* Pnma SrCaSn(100) covered by Fm-3m CaTe(100): r2SCAN+rVV10 separation work 0.481 J m-2, shortest film–substrate distance 3.22 angstrom, interface dipole Δ 0.383 eV
* Co4 Ni8 Pt1 (C2/m): HSE12s calculated bandgap energy 0.0 eV
* H4 Mn7 O24 P6 (P-1): r2SCAN+U net spin moment 0.1 μB per atom
* Ga1 S2 (P-1): r2SCAN+rVV10 phonon free energy at 50 K 42 meV/atom, phonon free energy at 100 K 38 meV/atom, phonon free energy at 200 K 22 meV/atom, phonon free energy at 600 K -125 meV/atom, phonon free energy at 1000 K -343 meV/atom
* Sn7GeO16 (Immm): r2SCAN r2SCAN-calculated gap in the absence of spin-orbit effects 1.75 eV
* Imma MgB$_7$(001) covered by Cmce LaOS(110): r2SCAN+rVV10 with HSE06 band edges valence band discontinuity ΔE$_v$ (positive if higher in LaOS) 0.300 eV, conduction band discontinuity ΔE$_c$ (positive if higher in LaOS) 0.661 eV
* Cmc2$_1$ Sr$_2$Nb$_2$O$_7$(010) covered by Pm-3m Mg$_3$NF$_3$(100): r2SCAN+rVV10 with HSE06 band edges valence band discontinuity ΔE$_v$ (positive if higher in Mg$_3$NF$_3$) 2.08 eV, conduction band discontinuity ΔE$_c$ (positive if higher in Mg$_3$NF$_3$) 3.51 eV
* a-Zn-Sn-O (cation ratio Zn:Sn = 60:40): r2SCAN+rVV10 (remark: a learned potential made the glass) mass density (ρ) 6.18 g/cm^3
* As4 Co6 Zr1 (P-6m2): r2SCAN atomic volume 13 Å³/atom
* As1 Ca1 Rh1 (P-62m): r2SCAN elastic constant C$_{11}$ 178 GPa, elastic constant C$_{12}$ 58.1 GPa, elastic constant C$_{13}$ 64.8 GPa, elastic constant C$_{33}$ 200 GPa, elastic constant C$_{44}$ 65.9 GPa
* C1 Hf2 Zn1 (Cmcm), (1 5 0)-oriented surface: r2SCAN workfunction 3.9 eV
* CuBeGaSe3 (Cm), at 600 K: r2SCAN cubic anharmonicity of the forces at classical thermal amplitudes as a percentage of the harmonic term 27, 4ph percentage of the scattering rate of heat-carrying modes 20, percent of lattice heat conduction due to interband phonon tunneling 3
* Co1 Ga1 O6 Sr1 (P312): PET-OMat-S (machine-learned potential) lowest Γ-point phonon frequency excluding acoustic modes (imaginary reported as negative) 114.8 cm-1
* Si4 Ti1 W5 (P4/mmm): HSEsol average DOS within approximately ±0.2 eV of the Fermi level 0.560 states/eV per atom
* Hf2NbC3 (Immm): r2SCAN elastic constant C$_{11}$ 538 GPa, elastic constant C$_{12}$ 117 GPa, elastic constant C$_{13}$ 149 GPa, elastic constant C$_{22}$ 578 GPa, elastic constant C$_{23}$ 117 GPa, elastic constant C$_{33}$ 537 GPa
* La6In2C (Fm-3m): r2SCAN+rVV10 average DOS within approximately ±0.4 eV of the Fermi level 0.908 states/eV per atom
* Pd4 Zn3 (R-3): r2SCAN V$_{zz}$(Zn) -0.96 ×10²¹ V/m², EFG asymmetry parameter η at the Zn site 0.31, absolute value of eQV_zz/h at the zinc nucleus 2.85 MHz, max. NQR freq. (Zn) 0.838 MHz
* Fe1 Ge2 O7 Sm1 (P2$_1$/c): r2SCAN+U (remark: 4f levels left out; 4f moments left out) dE_g/dP 0.6 meV/GPa, calculated dE_g/d ln V -0.09 eV, calculated derivative of the smallest direct gap with respect to ln V -0.07 eV, slope of ln(magnetic moment) vs. ln(volume) 0.02, bulk modulus (K) 139 GPa
* Ba4 Ga2 S5 Te2 (P4/mbm): r2SCAN+rVV10 298 K rms displacement ⟨u_c²⟩^(1/2) of sulfur atoms 0.102 angstrom, rms vibrational amplitude of sulfur in a direction perpendicular to c at 298 K 0.107 angstrom
* K3MgHf2Ti2Te10 (P-1): r2SCAN (remark: the magnetic order is undecided) maximum local magnetic moment 0.52 μ_B, saturation magnetic polarisation J$_s$ 0.02 T
* Au2 In2 Ni1 Pd1 Zr2 (P-4m2): r2SCAN optical reflectivity R at 450 nm 45 %, optical reflectivity R at 550 nm 44 %, optical reflectivity R at 633 nm 44 %, optical reflectivity R at 650 nm 45 %
* low-temperature Ru$_2$Ge$_3$, (0 1 0)-oriented surface, outermost layer Ru, subsurface RuGe$_2$, from the bulk band edges: r2SCAN E$_{vac}$ − E$_{CBM}$ 4.1 eV
* AgTe (Pnma): HSE06, corrected for spin-orbit coupling calculated bandgap energy 0.7 eV [observed: band gap = 0.73 eV (orthorhombic)]
* Ag1 Cu1 Sn1 Te4 Zn1 (I-4), Vac$_{Zn}$, at the allowed chemical potentials that minimize its formation energy: r2SCAN+rVV10 with HSE06 band edges (remark: further charges may be stable) defect formation energy at the valence band maximum (q = -1) 1.17 eV, defect formation energy at the valence band maximum (q = -2) 1.29 eV
* Y4GaCBi (Cmcm): r2SCAN occupied C 2p band center relative to the Fermi level -2.51 eV, number of electrons in occupied 6s states per Bi atom 1.6, occupied Bi 6s band center relative to the Fermi level -11.52 eV, number of electrons in occupied 6p states per Bi atom 3.8, occupied Bi 6p band center relative to the Fermi level -3.07 eV
* Ba5 Ga4 S7 Te4 (Imm2): r2SCAN+rVV10 and r2SCAN largest squared electromechanical coupling factor for thickness-shear vibration 4.3 %, largest thin-film piezoelectric coefficient e$_{31}$,f 0.26 C/m2, maximum thin-film energy harvesting figure of merit 0.65 GPa
* Mg4 O9 Sb2 (P-3c1), (0001)-oriented surface: r2SCAN surface semilocal IP 5.90 eV, surface electron affinity at the semilocal level 2.17 eV
* Na$_2$MoO$_2$F$_4$·H$_2$O (P2$_1$2$_1$2$_1$): r2SCAN+rVV10 E$_{exf}$ 24.9 meV/Å², layer exfoliation energy (ΔE$_{exf}$) 31 meV/atom, exfoliation energy of the unrelaxed monolayer 29.9 meV/Å², depth of the monolayer valence band maximum below the vacuum level 8.14 eV
* Co2 Ir2 Ni5 (P-1): r2SCAN + spin-orbit coupling μ₀M_spin 0.97 T
* BaHfSe3 (P-1): HSE06 atomic volume 29 Å³/atom
* Cd3 Te4 Zn1 (R3m): BLYP hole effective mass (harmonic mean over directions) 0.149 m₀
* Ca1 Co2 Si1 (R-3m): r2SCAN volume-specific absorption cross-section σ$_{abs}$/V of a small sphere in H₂O (400–700 nm) 20 μm²/μm³, volume-specific absorption cross-section σ$_{abs}$/V of a small sphere in H₂O (700–1350 nm) 6.5 μm²/μm³